monoclinic AuPt2Ba2 (C2/c)
functional: r2SCAN
mean atomic volume: 26.0 Å3/atom

orthorhombic AlAgAu2 (Immm)
functional: r2SCAN+rVV10
remark: doubtful: it includes the strain energy of another functional's geometry
enthalpy of formation: -0.19 eV atom⁻¹